DFT results

Task: estimate the PBE+D3(BJ) result for Al4TeSe2S (P3m1).
Answer: conventional cell volume 200.9 Å³, number of atoms in the cell 8 and volume per atom 25.11 Å³

Task: estimate the GGA-PBEsol result for magnesium mercury zinc selenide (Mg2HgZn3Se6) (P3m1).
Answer: conventional cell volume 295.5 Å³, number of atoms in the cell 12 and volume per atom 24.63 Å³

Q: What does GGA-PBEsol give for intermetallic CaMg4Ag2 (P4_2/mnm)?
A: The conventional cell volume is 313.2 Å³ and the number of formula units Z is 2.

Q: What does PBE+D3(BJ) give for WMo3S3Se5 (Pm)?
A: The conventional cell volume is 226.7 Å³ and the number of atoms in the cell is 12.

Task: estimate the MS1 result for NaGeSb (R3m).
Answer: conventional cell volume (hexagonal axes) 250.9 Å³ and number of formula units Z 3

Q: What does GFN1-xTB (tight binding) give for GeSi5 (P-3m1)?
A: The conventional cell volume is 267.4 Å³, the number of formula units Z is 2 and the volume per atom is 22.29 Å³.

Task: estimate the DFT-LDA result for SiGe8C (R3m).
Answer: conventional cell volume (hexagonal axes, 30 atoms) 605.0 Å³

Q: What does r2SCAN meta-GGA give for WN (Cm)?
A: The conventional cell volume is 87.10 Å³, the number of atoms in the cell is 8 and the volume per atom is 10.89 Å³.

Task: estimate the SOGGA11 result for Ga3AlNAs3 (Pm).
Answer: conventional cell volume (Z = 1) 153.5 Å³

Q: What does r2SCAN meta-GGA give for MgPtCuIn (F-43m)?
A: The conventional cell volume is 259.7 Å³ and the number of formula units Z is 4.

Task: estimate the GGA-PBEsol result for ordered Ta1.5Nb0.5O5 (Cm).
Answer: conventional cell volume 386.4 Å³ and number of atoms in the cell 28

Task: estimate the r2SCAN meta-GGA result for radium hafnium nitride (Ra2Hf6N9) (P2_1/c).
Answer: conventional cell volume 521.9 Å³ and number of formula units Z 2

Task: estimate the SOGGA11 result for Nb4Co (I4/m).
Answer: conventional cell volume 164.5 Å³, number of formula units Z 2 and volume per atom 16.45 Å³

Q: What does rev-vdW-DF2 give for arsenic trichloride (P2_12_12_1)?
A: The conventional cell volume (Z = 4) is 444.9 Å³.

Q: What does HSE06 hybrid DFT give for intermetallic InTlBi2 (I-42d)?
A: The conventional cell volume (16 atoms) is 633.6 Å³.

Task: estimate the PET-OMAD-S (machine-learned potential) result for K4Sn5Si7P12 (Pm).
Answer: conventional cell volume 664.8 Å³, number of atoms in the cell 28 and volume per atom 23.74 Å³